First-principles data

orthorhombic F9 Sb1 Sn3 in Pbcm, #57 by r2SCAN → number of 5s electrons per tin atom in filled states 1.7, VBM-referenced center of mass of the occupied Sn 5s partial DOS -3.01 eV, number of 5p electrons per tin atom in filled states 0.9, VBM-referenced center of mass of the occupied Sn 5p partial DOS -3.25 eV, number of 5s electrons per antimony atom in filled states 1.6, VBM-referenced center of mass of the occupied Sb 5s partial DOS -5.83 eV
tetragonal B1 Cu2 Ga1 Se4 in I$\bar{4}$, #82, (110) surface, outermost layer Se, subsurface CuGa, from the bulk band edges by r2SCAN → surface electron affinity 3.76 eV
cobalt(II) metasilicate orthopyroxene by r2SCAN+U shifted to the HSE06 gap → a-axis refractive index at 589 nm 1.79, index of refraction along b at a wavelength of 589 nm 1.78, n$_c$(589 nm) 1.78
CrCoNiRh in Pmmm by r2SCAN → Cr 3d partial density of states at the Fermi level per eV per Cr atom 0.65, Co 3d partial density of states at the Fermi level per eV per Co atom 0.85, Ni 3d partial density of states at the Fermi level per eV per Ni atom 0.48, Rh 4d partial density of states at the Fermi level per eV per Rh atom 0.54
Ta3Ge in P42/n, at 300 K by r2SCAN (remark: metallic, and in good metals electrons carry most of the heat; the lattice part leaves out scattering by electrons, so may be too high) → κ$_L$,a 6.6 W/m·K, phonon thermal conductivity along b 6.6 W/m·K, κ$_{ph}$ ∥ c 8.0 W/m·K
amorphous 85Al$_2$O$_3$·15Y$_2$O$_3$ by r2SCAN+rVV10 (remark: a learned potential made the glass; this method failed its lab check; its conductivities tend to be low) → 100 K thermal conductivity by the Allen-Feldman (AF) method 0.506 W/m·K, 150 K thermal conductivity by the Allen-Feldman (AF) method 0.792 W/m·K, 200 K thermal conductivity by the Allen-Feldman (AF) method 1.01 W/m·K, 250 K thermal conductivity by the Allen-Feldman (AF) method 1.17 W/m·K, 400 K thermal conductivity by the Allen-Feldman (AF) method 1.44 W/m·K, 500 K thermal conductivity by the Allen-Feldman (AF) method 1.53 W/m·K
trigonal Ce1 Cs1 F6 K1 in P$\bar{3}$1c, #163 by r2SCAN → formation energy relative to the convex hull 56 meV per atom, cohesive energy E$_c$ 4.77 eV/atom, ρ$_{calc}$ 3.21 g/cc
TiGeO4 in Cmmm, Ti vacancy by r2SCAN with HSE06 band edges → (4−/0) level relative to the valence band maximum 1.18 eV, (4−/0) level's depth below the conduction band minimum 1.72 eV
monoclinic Li4 O8 V1 Y3 in C2, #5 by r2SCAN+U → energy separation to the next valence band of the same spin 0.02 eV
cubic Rh2 Ti1 Zn1 in Fm$\bar{3}$m, #225 by r2SCAN → bulk modulus B$_0$ 214 GPa
1L-Mo$_x$W$_{1-x}$S$_2$ (x = 0.5)/1L-GeI$_2$ by r2SCAN+rVV10 with HSE06 band edges (remark: this method failed a lab check: barrier for holes) → valence band discontinuity ΔE$_v$ (positive if higher in GeI$_2$) -0.203 eV
Ag2SiO3 in P212121 by r2SCAN → mean atomic volume 13.4 Å³ per atom
TlCaZrF7 in Cmcm by r2SCAN → m$_e$* 1.30 m_0
orthorhombic In4 La1 Pd1 in Cmcm, #63 by r2SCAN → C$_{44}$ 26.0 GPa, C$_{55}$ 48.2 GPa, C$_{66}$ 28.7 GPa
YAgTe2 in Amm2 by r2SCAN+rVV10 → plasma frequency ω$_p$ 2.72 eV, v$_F$,rms 6.68 ×10⁵ m/s, figure of merit ρ$_{0λ}$ 47.2 ×10⁻¹⁶ Ω m², smallest intraband plasma frequency 0.43 eV, Drude plasma energy (maximum over directions) 3.33 eV, figure of merit ρλ along the optimal transport axis 31.0 ×10⁻¹⁶ Ω m²
triclinic Fe9 O10 in P$\bar{1}$, #2 by r2SCAN+U → first-neighbor distance r(Fe–O) 2.02 Å
monoclinic ordered GeSe$_{0.8}$S$_{0.2}$ in C2/m, #12 by r2SCAN → reflectivity at 450 nm 71 %, reflectivity at 550 nm 73 %, reflectivity at 633 nm 66 %, reflectivity at 650 nm 65 %
orthorhombic Ag2 Ga9 Mg3 in Immm, #71 by r2SCAN → principal component of the electric field gradient at the silver site 2.33 ×10²¹ V/m², EFG asymmetry parameter η at the Ag site 0.26
chalcopyrite ZnSiSb$_2$, point defect Sb$_\text{Zn}$ by r2SCAN+rVV10 with HSE06 band edges (remark: further charges may be stable) → zero-phonon line for electron capture in charge state 0 0.60 eV, relaxation energy for electron capture in charge state 0 0.39 eV, average phonon energy for electron capture in charge state 0 9 meV, lower bound on the Huang–Rhys factor S for electron capture in charge state 0 43.3, classical electron capture barrier for charge state 0 0.03 eV
CaPSe$_3$ bilayer by r2SCAN+rVV10 (remark: this method failed a lab check: work of separation) → energy per unit area required to separate the layers 0.218 J m-2
monoclinic C$_2$H$_5$N$_3$O$_3$ in Cc, #9, at 4 GPa by HSE06+D3(BJ) → calculated energy band gap 4.56 eV
trigonal ordered Hf$_{0.5}$Zr$_{1.5}$In in P$\bar{3}$m1, #164 by r2SCAN → E$_{form}$ -0.31 eV/atom
CsMg2Hg2As3 in P-4m2 by r2SCAN+rVV10 shifted to the HSE06 gap → calculated absorption onset relative to the band gap 0.04 eV, E$_{onset}$ (direct absorption, α = 10/μm) 1.86 eV, direct absorption coefficient at 589 nm 22 per μm, limiting efficiency of a 0.5-micrometre-thick solar cell based on the direct absorption spectrum 28.1 %
orthorhombic ordered Si$_{0.5}$Sn$_{0.5}$ in Pmma, #51, +3.6% biaxial strain in the (001) plane by r2SCAN → longest Si–neighbour distance in the first coordination sphere 2.637 Å, lattice strain perpendicular to the (001) planes -2.970 %